When orthorhombic Ca₅Ga₆O₁₄ [Cmc2₁] is calculated with r2SCAN, the upper bound on the polarization switching barrier is 251 meV/atom, the polar double-well depth (upper bound) is 133 meV/atom and the excess energy of the non-polar reference phase over the polar crystal is 133 meV/atom.